Calculated properties

## Ba6WO6F6 (space group R-3)
DFT-r2SCAN results
cell volume V (hexagonal axes): 1080 Å³
number of formula units Z: 3

## MgHgPb2As4 (space group C2)
GAM results
conventional cell volume: 520.3 Å³
number of formula units Z: 2
volume per atom: 32.52 Å³

## Au2Cu2SnIn (space group I4mm)
DFT-HSE06 results
volume of the conventional unit cell (12 atoms): 217.3 Å³
volume per atom: 18.11 Å³

## Ti2Ag (space group I4/mmm)
HSE06+D3 results
unit cell volume (6 atoms): 96.30 Å³

## InSn2S4 (space group Cmmm)
DFT-r2SCAN results
cell volume (14 atoms): 338.5 Å³

## Sr4CdHgAs4 (space group Cm)
DFT-PBEsol results
unit cell volume: 558.4 Å³
number of atoms in the cell: 20

## Na2Zn2GeSn (space group P-6m2)
DFT-HSE06 results
unit cell volume: 127.3 Å³
number of formula units Z: 1

## LaAuZn3 (space group I4mm)
PET-OMAD-S (machine-learned potential) results
unit cell volume: 194.7 Å³
number of formula units Z: 2

## RuCo2NiRh2Al6 (space group Pmm2)
PET-OMat-S (machine-learned potential) results
unit cell volume: 152.4 Å³
number of formula units Z: 1

## MgMo3S4 (space group P-1)
DFT-r2SCAN results
volume of the conventional unit cell (16 atoms): 283.7 Å³

## stishovite (SiO2) (space group P4_2/mnm)
DFT-r2SCAN results
cell volume V: 46.75 Å³
number of formula units Z: 2

## Rb2LaPuTe4 (space group P2/m)
r2SCAN+rVV10 results
conventional cell volume: 316.3 Å³
number of atoms in the cell: 8

## SbScO3 (space group R3m)
DFT-PBEsol results
unit cell volume (hexagonal axes, 15 atoms): 218.2 Å³

## TiSnS3Se (space group P3m1)
DFT (LDA) results
unit cell volume (Z = 1): 121.9 Å³

## MnAl6Si2 (space group P-62m)
DFT-r2SCAN results
unit cell volume: 138.7 Å³
number of formula units Z: 1

## PtInGa (space group F-43m)
PET-OMat-S (machine-learned potential) results
cell volume: 247.0 Å³
number of atoms in the cell: 12
volume per atom: 20.58 Å³

## Ti2Co4IrPt (space group P4/mmm)
MACE-MPA-0 (machine-learned potential) results
volume of the unit cell (8 atoms): 102.9 Å³
volume per atom: 12.86 Å³

## CuAu-ordered Ga2PAs (space group P-4m2)
DFT-PBEsol results
unit-cell volume (4 atoms): 85.33 Å³

## TbZrSb (space group I4/mmm)
r2SCAN+rVV10 results
cell volume (12 atoms): 302.0 Å³

## Ti4CuZn (space group P4/mmm)
MACE-MPA-0 (machine-learned potential) results
volume of the conventional unit cell (Z = 1): 94.62 Å³

## Y7SbI24 (space group R3)
r2SCAN+rVV10 results
unit cell volume (hexagonal axes): 4041 Å³
number of atoms in the cell: 96

## Cr3O4 (space group Immm)
DFT-r2SCAN results
conventional cell volume: 143.4 Å³
number of atoms in the cell: 14

## BaZnIn (space group Pnma)
r2SCAN+rVV10 results
unit-cell volume: 337.8 Å³
number of atoms in the cell: 12
volume per atom: 28.15 Å³

## Li2AgF6 (space group P4_2/mnm)
DFT-r2SCAN results
conventional cell volume (Z = 2): 201.4 Å³

## alpha-Ta2C (space group P-3m1)
MACE-MPA-0 (machine-learned potential) results
cell volume: 41.45 Å³
number of formula units Z: 1

## Cd2Zn3 (space group P-3m1)
DFT-HSE06 results
volume of the conventional unit cell: 99.81 Å³
number of formula units Z: 1

## Sn (space group Pbam)
DFT-r2SCAN results
unit-cell volume (16 atoms): 588.2 Å³

## TaPt3 (space group P4/mmm)
DFT-r2SCAN results
unit cell volume (4 atoms): 63.06 Å³

## Am4AsP3 (space group Pm-3m)
DFT-PBEsol results
cell volume V: 183.2 Å³
number of atoms in the cell: 8

## NaCuHg (space group P-6m2)
DFT-PBE results
cell volume V: 64.72 Å³
number of atoms in the cell: 3
volume per atom: 21.57 Å³

## Mg3ZnO4 (space group Pm-3m)
WC results
unit cell volume: 75.89 Å³
number of formula units Z: 1
volume per atom: 9.487 Å³

## NiCu7 (space group Cmmm)
PET-OMat-S (machine-learned potential) results
conventional cell volume: 186.0 Å³
number of atoms in the cell: 16
volume per atom: 11.62 Å³